First-principles data

CrBeSi (space group Fdd2), no spin; DFT (r2SCAN); formation energy per atom 0.00 eV atom⁻¹
HgV2O6 (space group C2/m); DFT (PBEsol); formation energy per atom -1.93 eV atom⁻¹
AgCuSn2 (space group P3m1); DFT (PBEsol); formation energy per atom 0.15 eV atom⁻¹
AsCl2F7 (space group P1); r2SCAN+D4; formation energy per atom -1.49 eV atom⁻¹
Ba4PtHg3 (space group Im-3m); r2SCAN+rVV10; formation energy per atom -0.60 eV atom⁻¹
IrTeBr (space group Pmmn); r2SCAN+D4; formation energy per atom -0.32 eV atom⁻¹
CsCd4As3 (space group P4/mmm); DFT (PBE); formation energy per atom -0.26 eV atom⁻¹
Ca3Sn (space group Pm-3m); DFT (r2SCAN); formation energy per atom -0.52 eV atom⁻¹
KCdPS4 (space group I-4); r2SCAN+rVV10; formation energy per atom -0.79 eV atom⁻¹
NbAlC (space group P4/nmm); DFT (r2SCAN); formation energy per atom -0.32 eV atom⁻¹
Rb3Ni2AuF9 (space group P4/mmm); r2SCAN+U; formation energy per atom -2.36 eV atom⁻¹
NaTl3W2O8 (space group P-3m1); DFT (r2SCAN); formation energy per atom -1.91 eV atom⁻¹
K2ZnF4 (space group I4/mmm); DFT (PBEsol); formation energy per atom -2.62 eV atom⁻¹
AuPd2Sn (space group P-6m2); vdW-DF-cx (remark: doubtful: it relaxed to a cell whose proportions differ from the given one's by over 8%); formation energy per atom -0.21 eV atom⁻¹
L21 Pd2HfAl; DFT (r2SCAN); formation energy per atom -0.83 eV atom⁻¹
Nb4NiB5 (space group Cmcm); DFT (PBE); formation energy per atom -0.73 eV atom⁻¹
PdV2O6 (space group P2/m); DFT (r2SCAN); formation energy per atom -2.00 eV atom⁻¹
InAl2SbAs2 (space group I-4m2); DFT (PBE); formation energy per atom -0.28 eV atom⁻¹
EuNbO4 (space group I41/a); hybrid DFT (HSE06); formation energy per atom -3.00 eV atom⁻¹
LaLuF6 (space group C2/m); DFT (r2SCAN); formation energy per atom -4.38 eV atom⁻¹
Zn2GeSe4 (space group I-42m); hybrid DFT (HSE06); formation energy per atom -0.62 eV atom⁻¹
Li3Rh4H4 (space group P-6m2); DFT (r2SCAN); formation energy per atom -0.08 eV atom⁻¹
K2HgF2 (space group I4/mmm); r2SCAN+rVV10; formation energy per atom -2.25 eV atom⁻¹
La2FePdO6 (space group C2/m); DFT (r2SCAN); formation energy per atom -2.45 eV atom⁻¹
ScWO4 (space group C2/m); r2SCANh; formation energy per atom -2.84 eV atom⁻¹
Ti2MoIr (space group Fm-3m); DFT (r2SCAN); formation energy per atom -0.68 eV atom⁻¹
CrS (space group Fm-3m); DFT (r2SCAN); formation energy per atom -0.89 eV atom⁻¹ [measured: CrS (α): formation enthalpy = -155.65 kJ/mol (298 K)]
KLuS2 (space group R-3m); DFT (r2SCAN); formation energy per atom -2.14 eV atom⁻¹
SrZnSn2O6 (space group R3); DFT (r2SCAN); formation energy per atom -2.05 eV atom⁻¹
PtCu2 (space group I4/mmm); r2SCAN+SOC (remark: doubtful: it includes the strain energy of another functional's geometry); formation energy per atom -0.12 eV atom⁻¹
ReMn2Ni3 (space group P4/mmm); DFT (PBE); formation energy per atom -0.08 eV atom⁻¹
CsLi3F4 (space group P-62c); DFT (PBE); formation energy per atom -2.86 eV atom⁻¹